r²SCAN+rVV10 gives Nd2MoTe3O12 in Pnma, orthorhombic a minimum molybdenum–oxygen bond distance d_min of 1.72 Å, a minimum tellurium–oxygen bond distance d_min of 1.84 Å and a minimum neodymium–oxygen bond distance d_min of 2.33 Å. r2SCAN meta-GGA gives Zr2Ta in Cm, monoclinic a distance between nearest tantalum atoms of 2.77 Å and a minimum zirconium–tantalum bond distance d_min of 2.90 Å. r2SCAN meta-GGA gives ordered W0.5Mo0.5C in Pmm2, orthorhombic a minimum tungsten–carbon bond distance d_min of 2.19 Å and a minimum molybdenum–carbon bond distance d_min of 2.20 Å. r²SCAN+rVV10 gives Fr2AgCl4 in P4/mmm a minimum silver–chlorine bond distance d_min of 2.44 Å and a minimum francium–chlorine bond distance d_min of 3.58 Å.